{"compound": "Be1 O6 Si2 Zn1", "space_group": "C2", "method": "r²SCAN", "calculated direct band gap [eV]": 5.25}
{"compound": "Li2VCl4", "space_group": "Imma", "method": "GGA-PBE", "calculated direct band gap [eV]": 1.54}
{"compound": "lead fluoride PbF4", "space_group": "I4/mmm", "method": "r2SCAN+rVV10", "calculated direct band gap [eV]": 2.85}
{"compound": "lithium magnesium nitride Li6Mg3N4", "space_group": "P3m1", "method": "HSE", "calculated direct band gap [eV]": 2.10}
{"compound": "KNiIO6", "space_group": "P312", "method": "r2SCAN+rVV10", "calculated direct band gap [eV]": 1.79}
{"compound": "cesium gold antimonide Cs2Au2Sb", "space_group": "P-3m1", "method": "HSE", "calculated direct band gap [eV]": 2.05}
{"compound": "iron titanium oxide FeTiO3", "space_group": "Cm", "method": "r2SCAN+U", "calculated direct band gap [eV]": 1.67}
{"compound": "lutetium tantalum oxide LuTaO4", "space_group": "P2_1", "method": "HSE", "calculated direct band gap [eV]": 4.95}
{"compound": "Au2 O7 Se2", "space_group": "Pba2", "method": "HSE", "calculated direct band gap [eV]": 3.00, "calculated electronic band gap E_g with SOC included [eV]": 3.04}
{"compound": "Ba1 Cl1 K1 S1", "space_group": "R3m", "method": "HSE", "calculated direct band gap [eV]": 3.33}
{"compound": "Cl3 I1", "space_group": "P-1", "method": "HSE", "calculated direct band gap [eV]": 2.77}
{"compound": "Br4 Se4 W3", "space_group": "P3m1", "method": "HSE", "calculated direct band gap [eV]": 1.54}
{"compound": "lithium zinc bromide Li2ZnBr4", "space_group": "Pmn2_1", "method": "r2SCAN+rVV10", "calculated direct band gap [eV]": 4.54}
{"compound": "H1 Mo1 O4 Rb1", "space_group": "P1", "method": "HSE", "calculated direct band gap [eV]": 4.90}
{"compound": "BiSbIBr", "space_group": "C2/m", "method": "HSE", "calculated direct band gap [eV]": 1.18}
{"compound": "Bi2 O5 Si1", "space_group": "Cmc2_1", "method": "r2SCAN+rVV10", "calculated direct band gap [eV]": 3.27}
{"compound": "Bi2 Ge2 Te5", "space_group": "P-3m1", "method": "HSE", "calculated direct band gap [eV]": 0.26}
{"compound": "barium cobalt tantalum oxide Ba2CoTaO6", "space_group": "C2/m", "method": "r2SCAN+U", "calculated direct band gap [eV]": 1.47}
{"compound": "Rb2HgSnTe4", "space_group": "I-42m", "method": "HSE", "calculated direct band gap [eV]": 1.58, "calculated electronic band gap E_g with SOC included [eV]": 0.99}
{"compound": "Na3AlH6", "space_group": "P21/c", "method": "HSE", "calculated direct band gap [eV]": 4.00}
{"compound": "palladium chloride PdCl2", "space_group": "P-1", "method": "HSE", "calculated direct band gap [eV]": 2.31}
{"compound": "thallium indium sulfide Tl5InS3", "space_group": "P3", "method": "HSE", "calculated direct band gap [eV]": 0.55}
{"compound": "lanthanum nickel manganese oxide La2NiMnO6", "space_group": "P6_3/mmc", "method": "r2SCAN+rVV10", "calculated direct band gap [eV]": 1.82}
{"compound": "F1 Na1 O2 Ti1", "space_group": "Pna2_1", "method": "r²SCAN", "calculated direct band gap [eV]": 2.80}